DFT results

formula & symmetry & method & result \\
\hline
BeGeP$_2$ & Fdd2 & DFT-PBEsol & volume of the conventional unit cell 552.2 Å³; number of atoms in the cell 32; volume per atom 17.26 Å³ \\
CONCl & P2$_1$ & r²SCAN+D4 & volume of the conventional unit cell (Z = 2) 140.4 Å³ \\